Experimentally, TiN (Fm-3m) has a band gap of 0 eV (rock-salt (B1), a metal, no gap). PBEsol predicts that rock-salt TiN in Fm-3m, cubic (compare: elements) has a band gap calculated with the PBEsol functional of 0.00 eV.